compound	space group	functional	remark	result
cubic perovskite YAlO3	Pm-3m	LDA	-	unit cell volume (5 atoms) 47.94 Å³
Cd4Zn2S3Se3	P3m1	Stillinger-Weber (force field)	-	unit-cell volume (Z = 1) 294.2 Å³; volume per atom 24.52 Å³
NiPb₂Ge₂O₇	P2₁2₁2, #18	PBE+U	-	cell volume V (24 atoms) 380.4 Å³
CdCu4O5	I-4m2	PBEsol	-	unit-cell volume (20 atoms) 237.9 Å³; volume per atom 11.89 Å³
AlInBaGe₂	P3m1, #156	PBEsol	-	cell volume 130.1 Å³; number of atoms in the cell 5
CuAgSiSe₃	Cc, #9	HSE06	-	cell volume V 549.4 Å³; number of formula units Z 4; volume per atom 22.89 Å³
TlSe-type InTlS₂	I4/mcm, #140	PBEsol	-	volume of the unit cell 393.5 Å³; number of atoms in the cell 16
Nb₃Ba₇O₁₅	P1, #1	r²SCAN	-	volume of the unit cell (Z = 2) 835.0 Å³
BiCaI	Fmmm, #69	PBE	-	conventional cell volume 831.7 Å³; number of formula units Z 8
RhMnTiSi	F4̄3m, #216	optB88-vdW	-	unit cell volume 204.8 Å³; number of atoms in the cell 16
BaPuTiO6	P-31c	r2SCAN+U	-	unit cell volume (18 atoms) 289.3 Å³
GaY₃Si₃	Imm2, #44	r²SCAN	-	unit cell volume (14 atoms) 293.9 Å³
InCa₆AsO₂	Fm3̄m, #225	r²SCAN	-	cell volume V 866.0 Å³; number of formula units Z 4; volume per atom 21.65 Å³
TaGa	Cmmm, #65	PBE	-	unit-cell volume 67.05 Å³; number of formula units Z 2
Mn₂FeCa₄C₅	C2/m, #12	r²SCAN	doubtful	cell volume V 405.1 Å³; number of atoms in the cell 24; volume per atom 16.88 Å³
ZrGeO₄	I4₁/a, #88	r2SCAN+rVV10	-	volume of the unit cell (Z = 4) 249.8 Å³; volume per atom 10.41 Å³
Zn₃MgS₂Te₂	P3m1, #156	PBE+D3(BJ)	-	volume of the conventional unit cell 200.8 Å³; number of formula units Z 1; volume per atom 25.10 Å³
Sn₂Se₃	Pnma, #62	r2SCAN+rVV10	-	unit cell volume 539.2 Å³; number of formula units Z 4; volume per atom 26.96 Å³
MoCaSrO₅	P2₁/c, #14	r²SCAN	-	volume of the unit cell 416.0 Å³; number of atoms in the cell 32; volume per atom 13.00 Å³
TaTiC₂	R3̄m, #166	r²SCAN	-	conventional cell volume (hexagonal axes) 127.8 Å³; number of formula units Z 3
Cs₂H₂SeSO₈	Pc, #7	PBEsol	-	conventional cell volume 472.9 Å³; number of formula units Z 2
PtPb₂S₆	C2/m, #12	rVV10	-	unit cell volume (18 atoms) 400.7 Å³; volume per atom 22.26 Å³
TaTi₂ScO₈	I4̄, #82	SevenNet-l3i5+D3(BJ) (machine-learned potential)	-	unit-cell volume 247.6 Å³; number of atoms in the cell 24
ZnAuLi₃	C2/c, #15	PBEsol	-	cell volume V (Z = 4) 292.9 Å³
Ca2Mn6P5	I4/mmm	PBE	-	unit cell volume (26 atoms) 388.7 Å³
WO2Br	P4/mmm	LDA	-	conventional cell volume 72.65 Å³; number of formula units Z 1
BiAgKCsBr₆	F4̄3m, #216	PBEsol	-	conventional cell volume 1388 Å³; number of formula units Z 4
Sb4Se4TeS	P2/m	SCAN+rVV10	-	conventional cell volume 276.0 Å³; number of atoms in the cell 10
HgZn₂S₂Te	I4̄m2, #119	r²SCAN	-	cell volume V (Z = 2) 293.8 Å³
CdHg2S3	C222	MACE-MPA-0 (machine-learned potential)	-	volume of the unit cell 644.5 Å³; number of formula units Z 4
epsilon-Fe₃N	-	PET-OMat-S (machine-learned potential)	-	unit-cell volume (Z = 2) 80.79 Å³; volume per atom 10.10 Å³
Zn₃MgTe₄	I4̄2m, #121	r²SCAN	-	volume of the conventional unit cell 477.3 Å³; number of formula units Z 2; volume per atom 29.83 Å³